DFT results

monoclinic intermetallic Zr4Cu2In5 (space group P2/m, No. 10), temperature: 300
functional: self-consistent phonons (a learned potential corrected by r²SCAN, on DFT's structure as the potential relaxed it when warm)
vibrational entropy at 300 K by SCPH in a potential corrected to r2SCAN: 427 J/(mol K)
anharmonicity σ, without zero-point motion, at 300 K by SCPH in a potential corrected to r2SCAN: 0.22

Ca2Cu2Ga (space group Immm), temperature: 300
functional: self-consistent phonons (a learned potential corrected by r²SCAN, on DFT's structure as the potential relaxed it when warm)
vibrational entropy at 300 K by SCPH in a potential corrected to r2SCAN: 185.5 J/(mol K)
temperature from which it is stable by SCPH in a potential corrected to r2SCAN: 0.0 K
anharmonicity σ, without zero-point motion, at 300 K by SCPH in a potential corrected to r2SCAN: 0.27

HgGe3Si4As2 (space group C2)
functional: self-consistent phonons (a learned potential corrected by r²SCAN+rVV10, on DFT's structure as the potential relaxed it when warm)
vibrational entropy at 300 K by SCPH in a potential corrected to r2SCAN: 293 J/(mol K)
vibrational free energy at 300 K by SCPH in a potential corrected to r2SCAN: -3.7 meV per atom
volume at 300 K by SCPH in a potential corrected to r2SCAN: 22.26 Å³ per atom
anharmonicity σ at 300 K by SCPH in a potential corrected to r2SCAN+rVV10: 0.18

Ag2InGaTe4 (space group I-4)
functional: self-consistent phonons (a learned potential corrected by r²SCAN+rVV10, on DFT's structure as the potential relaxed it when warm)
vibrational entropy at 300 K by SCPH in a potential corrected to r2SCAN: 368.8 J/(mol K)
vibrational free energy at 300 K by SCPH in a potential corrected to r2SCAN: -63.6 meV per atom
volume at 300 K by SCPH in a potential corrected to r2SCAN: 31.99 Å³ per atom
anharmonicity σ at 300 K by SCPH in a potential corrected to r2SCAN+rVV10: 0.291